Calculated properties

Task: estimate the r2SCAN result for Sc4Rh3Ge (Pmmm).
Answer: intraband plasma frequency 4.16 eV, Fermi-surface rms average of v_F 5.50 ×10⁵ m/s, figure of merit ρ_0λ 16.4 ×10⁻¹⁶ Ω m², minimum unscreened plasma frequency 3.76 eV, largest principal value of ω_p 4.48 eV and product of bulk resistivity and mean free path (ρ_0λ) along the optimal axis 15.2 ×10⁻¹⁶ Ω m²

Q: What does r2SCAN give for BaIn2Sn2 (I4/mmm)?
A: The intraband plasma frequency is 5.70 eV, the Fermi-surface rms average of v_F is 11.0 ×10⁵ m/s, the figure of merit ρ_0λ is 18.0 ×10⁻¹⁶ Ω m², the minimum unscreened plasma frequency is 2.09 eV, the largest principal value of ω_p is 6.82 eV and the product of bulk resistivity and mean free path (ρ_0λ) along the optimal axis is 12.9 ×10⁻¹⁶ Ω m².

Task: estimate the r2SCAN result for Fe4Ir2AlSi (P-4m2).
Answer: intraband plasma frequency 4.67 eV, Fermi-surface rms average of v_F 4.54 ×10⁵ m/s, figure of merit ρ_0λ 11.9 ×10⁻¹⁶ Ω m², minimum unscreened plasma frequency 4.64 eV, largest principal value of ω_p 4.69 eV and product of bulk resistivity and mean free path (ρ_0λ) along the optimal axis 11.7 ×10⁻¹⁶ Ω m²

Q: What does r2SCAN give for TiCrAlC (P-3m1)?
A: The intraband plasma frequency is 2.60 eV, the Fermi-surface rms average of v_F is 2.85 ×10⁵ m/s, the figure of merit ρ_0λ is 22.4 ×10⁻¹⁶ Ω m², the minimum unscreened plasma frequency is 1.23 eV, the largest principal value of ω_p is 3.06 eV and the product of bulk resistivity and mean free path (ρ_0λ) along the optimal axis is 16.4 ×10⁻¹⁶ Ω m².

Task: estimate the r2SCAN result for ScAg8In2 (C2/m).
Answer: intraband plasma frequency 4.37 eV, Fermi-surface rms average of v_F 6.25 ×10⁵ m/s, figure of merit ρ_0λ 17.4 ×10⁻¹⁶ Ω m², minimum unscreened plasma frequency 3.75 eV, largest principal value of ω_p 4.77 eV and product of bulk resistivity and mean free path (ρ_0λ) along the optimal axis 15.2 ×10⁻¹⁶ Ω m²

Q: What does r2SCAN give for Fe5Si (Cmmm)?
A: The intraband plasma frequency is 5.06 eV, the Fermi-surface rms average of v_F is 4.51 ×10⁵ m/s, the figure of merit ρ_0λ is 10.3 ×10⁻¹⁶ Ω m², the minimum unscreened plasma frequency is 4.60 eV, the largest principal value of ω_p is 5.42 eV and the product of bulk resistivity and mean free path (ρ_0λ) along the optimal axis is 8.96 ×10⁻¹⁶ Ω m².

Task: estimate the r2SCAN result for Ti5MnFe4 (P4/mmm).
Answer: intraband plasma frequency 3.77 eV, Fermi-surface rms average of v_F 4.58 ×10⁵ m/s, figure of merit ρ_0λ 18.0 ×10⁻¹⁶ Ω m², minimum unscreened plasma frequency 3.21 eV, largest principal value of ω_p 4.02 eV and product of bulk resistivity and mean free path (ρ_0λ) along the optimal axis 15.5 ×10⁻¹⁶ Ω m²

Task: estimate the r2SCAN result for SrRh4Si4 (P42/nmc).
Answer: intraband plasma frequency 3.56 eV, Fermi-surface rms average of v_F 4.39 ×10⁵ m/s, figure of merit ρ_0λ 19.1 ×10⁻¹⁶ Ω m², minimum unscreened plasma frequency 3.32 eV, largest principal value of ω_p 3.99 eV and product of bulk resistivity and mean free path (ρ_0λ) along the optimal axis 15.2 ×10⁻¹⁶ Ω m²